First-principles data

compound; space group; theory; theoretical lowest direct bandgap [eV]
ordered K₀.₅Rb₀.₅MgBi; P4mm; r2SCANh; 1.284